Within rev-vdW-DF2, GaInN2 (I-42d) is found to have a volume of the unit cell of 220.9 Å³, a number of formula units Z of 4 and a volume per atom of 13.80 Å³.
Within r2SCAN, HfAu2 (No. 139) is found to have a cell volume V of 110.1 Å³ and a number of atoms in the cell of 6.
Within vdW-DF-cx, SnO2 (No. 9) is found to have a unit cell volume of 486.0 Å³ and a number of atoms in the cell of 24.
Within PBE, ScLuIn2O6 (P-3m1) is found to have a unit cell volume of 136.6 Å³ and a number of formula units Z of 1.
Within r2SCAN+U, NaCaPuBr6 (No. 163) is found to have a cell volume of 611.3 Å³ and a number of atoms in the cell of 18.
Zr2S3Se (R3m) was studied in PBE+D3(BJ), where its unit-cell volume (hexagonal axes, 18 atoms) equals 401.2 Å³.
Ti3Mo5 (No. 69) was studied in r2SCAN, where its unit cell volume equals 502.3 Å³ and its number of atoms in the cell equals 32.
TaNbMo6 (No. 38) was studied in PET-OMAD-S (machine-learned potential), where its conventional cell volume equals 253.0 Å³ and its number of formula units Z equals 2.
Within LDA, WPt2Al (No. 123) is found to have a unit-cell volume (4 atoms) of 57.35 Å³.
Within HSE06+D3, CSbO3 (No. 166) is found to have a volume of the conventional unit cell (hexagonal axes, 30 atoms) of 395.3 Å³.
Ta4SiC (P2/m) was studied in HISS, where its volume of the unit cell (6 atoms) equals 93.97 Å³ and its volume per atom equals 15.66 Å³.
Within PBE, Na3AlCr2O6 (Cm) is found to have a cell volume (24 atoms) of 247.4 Å³.
Within PET-OMAD-S (machine-learned potential), Sc2Ag2Ti2Se7S (No. 8) is found to have a unit-cell volume of 630.5 Å³ and a number of formula units Z of 2.
Within MS2, MgC2 (P42/mnm) is found to have a conventional cell volume of 75.45 Å³, a number of atoms in the cell of 6 and a volume per atom of 12.58 Å³.
Within PET-OMat-S (machine-learned potential), Al (No. 166) is found to have a volume of the conventional unit cell (hexagonal axes) of 855.4 Å³ and a number of atoms in the cell of 36.
Within r2SCAN, Cu2CdZrTe4 (No. 39) is found to have a unit cell volume (Z = 4) of 971.0 Å³.